DFT results

Ga₂Ca₃O₆ (space group I4/mmm, tetragonal) | DFT (r2SCAN) | net moment 0.00 μB per formula unit
BaAl3 (space group I-4m2) | DFT (r2SCAN) (remark: the magnetic order is undecided) | net moment 0.2 μB per formula unit
VScB₄ (space group Cmmm, orthorhombic) | DFT (PBE) | net moment 0.00 μB per formula unit
U₃BaCs₄O₁₂ (space group Im3̄, cubic) | DFT (PBEsol) | net moment 0.00 μB per formula unit
Ni₄BaO₈ (space group P3̄m1, trigonal) | r2SCAN+U | net moment 0.00 μB per formula unit
RuInBiO₆ (space group P3̄1c, trigonal) | DFT (r2SCAN) | net moment 2.08 μB per formula unit
Pd3B (space group P6322) | DFT (r2SCAN) | net moment 0.00 μB per formula unit
Al₂RuNi₉ (space group P4/mmm, tetragonal) | DFT (r2SCAN) | net moment 5.87 μB per formula unit
SnMn₃ (space group Pm3̄m, cubic) | hybrid DFT (HSE06) (remark: not the ground state) | net moment 13.12 μB per formula unit
Bi₂LiNa (space group P4/mmm, tetragonal) | DFT (r2SCAN) | net moment 0.00 μB per formula unit
Sb₃O₄Cl (space group P2/c, monoclinic) | r2SCAN+rVV10 | net moment 0.00 μB per formula unit
Na2Ni3 (space group C2/m) | DFT-LDA (remark: another spin order may be lower) | net moment 0.86 μB per formula unit
RuBa₂BO₆ (space group Fm3̄m, cubic) | DFT-LDA (remark: not the ground state) | net moment 0.58 μB per formula unit
CuMn5Ge2O12 (space group P1) | DFT (r2SCAN) (remark: the magnetic order is undecided) | net moment 0.00 μB per formula unit
In₃Ni₂Co (space group P4/mmm, tetragonal) | PBEsol+SOC (remark: another spin order may be lower) | net moment 0.65 μB per formula unit
UNaK₂F₆ (space group Fm3̄m, cubic) | SOGGA (remark: another spin order may be lower) | net moment 2.76 μB per formula unit